First-principles data

r2SCAN meta-GGA gives a self-trapped hole in Ba4B2ON4 [Cmce] a trapping energy of 0.25 eV, an energy level above the valence band maximum of 0.82 eV and a distortion energy E_dist of 0.57 eV. LDA (VWN) predicts that NbS [P-6m2] (+1.5% uniaxial strain along [1-100], other dimensions held) has a theoretical band gap E_g of 0.00 eV. r2SCAN meta-GGA gives Ti3O2 [R-3c] a maximum phonon energy of 70 meV. r2SCAN meta-GGA predicts that CaOsSi2 [Cmcm] has a bulk modulus of 86 GPa. r2SCAN meta-GGA predicts that TlPuO3 [Fd-3m] has a hole effective density of states (Nv) at room temperature of 3.8e+20 per cm³, a splitting between the top valence band and the next same-spin band of 0.00 eV and an energy separation between the spin-up and spin-down valence-band maxima of 1.43 eV. r²SCAN with HSE06 band edges predicts that a missing gallium atom in ordered Ga0.5Al0.5P [R3m] (at the allowed chemical potentials that minimize its formation energy) (remark: further charges may be stable) has a ΔE_f(q = -3) with the Fermi energy at the VBM of 7.38 eV. r2SCAN meta-GGA gives Ti2Te [Cmcm] a N(E) within ~0.2 eV of E_F of 0.681 states/eV per atom. r2SCAN meta-GGA gives LuIr2 [Fd-3m] a colour parameter L* of 85, a CIELAB a* of 0.00, a CIE 1976 b* coordinate of 0.00 and a chroma C* of 1.